[DFT (r2SCAN)] EuYIn2 (space group P4/mmm): energy above hull = 4 meV/atom, cohesive energy = 3.38 eV/atom, states at Fermi level = 0.72 per eV per atom, unenhanced Sommerfeld coefficient = 6.76 mJ/(mol K²), density = 6.89 g/cm³
[DFT (r2SCAN)] Ce8Re13B12 (space group R-3m): energy above hull = 0.0 meV/atom, cohesive energy = 6.61 eV/atom, states at Fermi level = 0.86 per eV per atom, unenhanced Sommerfeld coefficient = 67.0 mJ/(mol K²), density = 12.9 g/cm³, formation energy with spin-orbit coupling = -0.413 eV/atom
[DFT (r2SCAN)] SrPt4Sb6 (space group C2/c): energy above hull = 0.0 meV/atom, cohesive energy = 4.31 eV/atom, states at Fermi level = 0.009 per eV per atom, unenhanced Sommerfeld coefficient = 0.2 mJ/(mol K²), density = 9.83 g/cm³, formation energy with spin-orbit coupling = -0.665 eV/atom
[DFT (r2SCAN)] MgPtTe (space group F-43m): energy above hull = 78 meV/atom, cohesive energy = 3.95 eV/atom, states at Fermi level = 0.13 per eV per atom, unenhanced Sommerfeld coefficient = 0.96 mJ/(mol K²), density = 8.98 g/cm³, formation energy with spin-orbit coupling = -0.696 eV/atom
[r2SCAN+rVV10] V3(P2S6)2 (space group C2): energy above hull = 14 meV/atom, cohesive energy = 4.12 eV/atom, states at Fermi level = 0.26 per eV per atom, unenhanced Sommerfeld coefficient = 11.6 mJ/(mol K²), density = 2.87 g/cm³
[DFT (r2SCAN)] NiPd9Sn2 (space group P4/mmm): energy above hull = 49 meV/atom, cohesive energy = 4.31 eV/atom, states at Fermi level = 0.66 per eV per atom, unenhanced Sommerfeld coefficient = 18.7 mJ/(mol K²), density = 11.25 g/cm³, formation energy with spin-orbit coupling = -0.296 eV/atom
[DFT (r2SCAN)] SrAg2Zn4 (space group I4/mmm): energy above hull = 67 meV/atom, cohesive energy = 2.08 eV/atom, states at Fermi level = 0.30 per eV per atom, unenhanced Sommerfeld coefficient = 4.90 mJ/(mol K²), density = 7.34 g/cm³
[r2SCAN+rVV10] BaMgAs2 (space group Fmm2): energy above hull = 43 meV/atom, cohesive energy = 3.59 eV/atom, states at Fermi level = 0.03 per eV per atom, unenhanced Sommerfeld coefficient = 0.32 mJ/(mol K²), density = 4.79 g/cm³